## Pb2(VO)3(SeO3)5 (Pnma)
revPBE+D3 results
remark: D3 may have made this false; in its own antiferromagnetic order
total spin moment per formula unit: 0.00 μB

## Ru₄S₃OCl₄ (P3m1, no. 156)
BEEF-vdW results
remark: doubtful: it relaxed to a cell whose proportions differ from the given one's by over 8%; another spin order may be lower
magnetic moment per formula unit: 2.17 μB

## CoCrSe₄ (P2/m, no. 10)
r2SCAN+rVV10 results
magnetic moment: 2.69 μB per formula unit

## HfMnGa₂ (Cmmm, no. 65)
AM05 results
remark: another spin order may be lower
net magnetic moment per formula unit: 2.43 μB

## Co₅PdCu₂O₂ (I4/mmm, no. 139)
GGA-PBEsol results
remark: another spin order may be lower
total magnetic moment: 6.70 μB/formula unit

## TlBiO₂(NO₃)₂ (P2/c, no. 13)
r2SCAN+rVV10 results
net magnetic moment: 0.00 μB per formula unit

## cubic strontium hafnium oxide (Pm-3m, no. 221)
PBE0 results
net magnetic moment: 0.00 μB per formula unit

## Li2RhIn (F-43m)
r²SCAN results
net moment per formula unit: 0.00 μB